Computed values

HSE06 predicts that CsRbPtC2(11-20) in P3m1 (d_slab = 8.2 Å) has a mean nearest-neighbour (NN) spacing of 2.119 Å, a height difference between the highest and lowest nuclei in the film of 5.825 Å and a min. internuclear distance of 1.259 Å.